Simulation summary

the cesium lead oxide Cs2Pb2O3 (I213) was studied in r2SCAN shifted to the HSE06 gap + spin-orbit coupling, where its refractive index at long wavelengths equals 2.14, its electronic permittivity equals 4.56, its refractive index at 589 nm equals 2.33, its onset of direct absorption at 1 per μm equals 1.95 eV, its theoretical onset above band gap equals 0.11 eV and its onset of direct absorption at 10 per μm equals 3.14 eV.